Calculated properties

crystal & method & cell volume V [Å³] & number of atoms in the cell \\
\hline
cubic Laves phase Al$_2$La & vdW-DF3-opt2 & 529.7 & 24 \\